* Co3 Ni13 (#38): r²SCAN+rVV10 shear elastic modulus 90 GPa, Young modulus 239 GPa
* Cd4 Cu4 In1 Pd1 (#160): r²SCAN shear elastic modulus 30 GPa, Young modulus 82 GPa
* KCuPO$_{4}$·H$_{2}$O (#14): r²SCAN shear elastic modulus 15.9 GPa, Young modulus 40.6 GPa, Poisson's coefficient ν 0.28, mass per unit volume 3.00 g/cc, K 26.8 GPa, universal elastic anisotropy index 1.2
* K2 O6 Si2 Zn1 (#20): r²SCAN shear elastic modulus 32.1 GPa, Young modulus 80.9 GPa, Poisson's coefficient ν 0.26, mass per unit volume 3.13 g/cc, K 51.8 GPa, universal elastic anisotropy index 0.81
* Ge1 Mg1 Mn1 (#129): r²SCAN shear elastic modulus 45 GPa, Young modulus 111 GPa
* Au1 Si3 V12 (#47): r²SCAN shear elastic modulus 87.0 GPa, Young modulus 225 GPa, Poisson's coefficient ν 0.29, mass per unit volume 7.01 g/cc, K 178 GPa, universal elastic anisotropy index 0.04
* NiPd6Sb (Fm-3m): r²SCAN shear elastic modulus 46 GPa, Young modulus 127 GPa
* Ag1 Hf1 S5 Sr2 (#36): r²SCAN shear elastic modulus 24.0 GPa, Young modulus 62.2 GPa, Poisson's coefficient ν 0.30, mass per unit volume 4.96 g/cc, K 49.8 GPa, universal elastic anisotropy index 0.45
* Ag1 Sb3 Ti5 (#193): r²SCAN shear elastic modulus 60.7 GPa, Young modulus 154 GPa, Poisson's coefficient ν 0.27, mass per unit volume 7.18 g/cc, K 111 GPa
* Hf1 O4 Pd1 (#65): r²SCAN shear elastic modulus 91.7 GPa, Young modulus 242 GPa
* Cr2 Mg1 S4 (#227): r²SCAN shear elastic modulus 36 GPa, Young modulus 95 GPa
* LaMoO5 (P21/c): r²SCAN shear elastic modulus 18.5 GPa, Young modulus 49.0 GPa, Poisson's coefficient ν 0.33, mass per unit volume 4.56 g/cc, K 39.3 GPa, universal elastic anisotropy index 3.2
* perovskite YRuO$_{3}$: r²SCAN shear elastic modulus 78 GPa, Young modulus 208 GPa
* C2 Ca1 Co1 Mn1 (#119): r²SCAN shear elastic modulus 63.2 GPa, Young modulus 161 GPa, Poisson's coefficient ν 0.27, mass per unit volume 4.94 g/cc, K 117 GPa, universal elastic anisotropy index 2.9
* Ba1 In2 O4 (#227): r²SCAN shear elastic modulus 25 GPa, Young modulus 69 GPa
* Al3 Ca6 N18 Si8 (#1): r²SCAN shear elastic modulus 92.0 GPa, Young modulus 232 GPa, Poisson's coefficient ν 0.26, mass per unit volume 3.20 g/cc, K 164 GPa, universal elastic anisotropy index 0.41
* Ca1 O6 Sn1 Ti2 (#38): r²SCAN shear elastic modulus 53 GPa, Young modulus 134 GPa
* Al3 Ga8 Sr3 (#71): r²SCAN shear elastic modulus 26.0 GPa, Young modulus 67.5 GPa, Poisson's coefficient ν 0.30, mass per unit volume 5.13 g/cc, K 55.3 GPa, universal elastic anisotropy index 0.88
* Cl9 Cs1 Mn4 (#88): r²SCAN+U+rVV10 shear elastic modulus 12.2 GPa, Young modulus 31.1 GPa, Poisson's coefficient ν 0.28, mass per unit volume 3.23 g/cc, K 23.2 GPa, universal elastic anisotropy index 0.36 [expt.: density = 3.26 g/cm³ (pycnometric)]
* Ti3TaFe2 (P4/mmm): r²SCAN shear elastic modulus 70.9 GPa, Young modulus 177 GPa, Poisson's coefficient ν 0.25, mass per unit volume 8.31 g/cc, K 117 GPa, universal elastic anisotropy index 0.37
* Al1 Ca2 Cu1 O5 (#46): r²SCAN shear elastic modulus 69.5 GPa, Young modulus 179 GPa, Poisson's coefficient ν 0.29, mass per unit volume 3.98 g/cc, K 141 GPa, universal elastic anisotropy index 0.16
* Ca2RuGe2 (C2/m): r²SCAN shear elastic modulus 41 GPa, Young modulus 101 GPa
* Ba1 Bi1 Pd2 (#59): r²SCAN+rVV10 shear elastic modulus 16 GPa, Young modulus 42 GPa
* S2 Te1 (#166): r²SCAN+rVV10 shear elastic modulus 17 GPa, Young modulus 44 GPa
* Al5 Cu1 Pd4 (#123): r²SCAN shear elastic modulus 60.9 GPa, Young modulus 163 GPa, Poisson's coefficient ν 0.33, mass per unit volume 7.42 g/cc, K 164 GPa, universal elastic anisotropy index 1.6
* Au1 In4 Pt1 Sr2 (#38): r²SCAN shear elastic modulus 27.6 GPa, Young modulus 70.7 GPa, Poisson's coefficient ν 0.28, mass per unit volume 8.47 g/cc, K 50.9 GPa, universal elastic anisotropy index 0.88
* C1 Cr1 Ge1 Ti1 (#164): r²SCAN shear elastic modulus 102 GPa, Young modulus 251 GPa, Poisson's coefficient ν 0.24, mass per unit volume 6.03 g/cc, K 159 GPa, universal elastic anisotropy index 0.04
* Mg1 Sn1 Sr1 (#186): r²SCAN shear elastic modulus 28.8 GPa, Young modulus 68.2 GPa, Poisson's coefficient ν 0.18, mass per unit volume 4.28 g/cc, K 33.3 GPa, universal elastic anisotropy index 0.98
* Ba1 Ge2 Ir1 Rh1 (#119): r²SCAN shear elastic modulus 46.8 GPa, Young modulus 116 GPa, Poisson's coefficient ν 0.24, mass per unit volume 8.97 g/cc, K 64.8 GPa, universal elastic anisotropy index 1.2
* B4 Nb1 V1 (#191): r²SCAN shear elastic modulus 234 GPa, Young modulus 555 GPa, Poisson's coefficient ν 0.19, mass per unit volume 6.09 g/cc, K 292 GPa, universal elastic anisotropy index 0.16
* HfV2B6 (P6/mmm): r²SCAN shear elastic modulus 236 GPa, Young modulus 550 GPa, Poisson's coefficient ν 0.16, mass per unit volume 7.47 g/cc, K 270 GPa, universal elastic anisotropy index 0.18
* La2Te (Pnma): r²SCAN shear elastic modulus 19 GPa, Young modulus 49 GPa